Simulation summary

A Va_Nb center in Ag3NbSe2S2 (space group Cmm2, no. 35) was studied in HSE06 hybrid DFT (remark: further charges may be stable), where its (0/+1) thermodynamic transition level above the valence band edge equals 0.60 eV, its (0/+1) thermodynamic transition level below the conduction band edge equals 1.68 eV, its (-1/0) thermodynamic transition level above the valence band edge equals 1.00 eV and its (-1/0) thermodynamic transition level below the conduction band edge equals 1.28 eV.
Within r2SCAN with HSE06 band edges, Cl on O's site in CaV2O6 (space group C2/m) (site 4i at 0.09 0 0.73) is found to have a (0/+1) thermodynamic transition level above the valence band edge of 2.59 eV and a (0/+1) thermodynamic transition level below the conduction band edge of 1.91 eV.
Nd on Zn's site in Zn4P6N12S (space group I-43m) was studied in HSE06 hybrid DFT (remark: 4f levels left out), where its (0/+1) thermodynamic transition level above the valence band edge equals 4.76 eV, its (0/+1) thermodynamic transition level below the conduction band edge equals 1.06 eV, its (-1/0) thermodynamic transition level above the valence band edge equals 5.19 eV, its (-1/0) thermodynamic transition level below the conduction band edge equals 0.64 eV, its (-2/-1) thermodynamic transition level above the valence band edge equals 5.36 eV and its (-2/-1) thermodynamic transition level below the conduction band edge equals 0.47 eV.
Within r2SCAN with HSE06 band edges, Ni on Hf's site in Hf3TiO8 (space group I-42m) (site 4d at 0 0.5 0.25) is found to have a (0/+3) thermodynamic transition level above the valence band edge of 1.07 eV, a (0/+3) thermodynamic transition level below the conduction band edge of 4.09 eV, a (-1/0) thermodynamic transition level above the valence band edge of 1.19 eV, a (-1/0) thermodynamic transition level below the conduction band edge of 3.96 eV, a (-2/-1) thermodynamic transition level above the valence band edge of 2.06 eV and a (-2/-1) thermodynamic transition level below the conduction band edge of 3.10 eV.
Holes trapped by the film itself in melt-quenched amorphous O66.67Zr16.67Si16.67 (site-averaged) was studied in r2SCAN meta-GGA (remark: the same calculation in HSE06 failed its lab check; a learned potential made the glass), where its (+1/+2) thermodynamic transition level above the valence band edge equals 0.20 eV, its (0/+1) thermodynamic transition level above the valence band edge equals 0.14 eV and its (0/+2) thermodynamic transition level above the valence band edge equals 0.17 eV.
Within DD-RSH-CAM, a Va_Ca center in Ca4Al2Si2O11 (space group C2, no. 5) (Wyckoff position 2a (0, 0, 0)) is found to have a (-1/0) thermodynamic transition level above the valence band edge of 1.63 eV, a (-1/0) thermodynamic transition level below the conduction band edge of 6.75 eV, a (-2/-1) thermodynamic transition level above the valence band edge of 2.57 eV and a (-2/-1) thermodynamic transition level below the conduction band edge of 5.82 eV.
A Cu_Nb center in CuNbS3 (space group Pnma, no. 62) was studied in r2SCAN with HSE06 band edges, where its (-3/-2) thermodynamic transition level above the valence band edge equals 0.98 eV and its (-3/-2) thermodynamic transition level below the conduction band edge equals 0.03 eV.
B on Si's site next to N on O's site in HfSiO4 (space group I41/amd) was studied in r2SCAN meta-GGA (remark: B_Si–N_O(+4) has rearranged away from the named sites), where its (+3/+4) thermodynamic transition level above the valence band edge equals 0.11 eV.